DFT results

HSE06 hybrid DFT predicts that RbK2Tl2In2I7 (I4/mmm) has an E$_f$ of -1.06 eV per atom.
RPA@r²SCAN predicts that Ta$_4$Re (R$\bar{3}$m) has an E$_f$ of -0.19 eV per atom.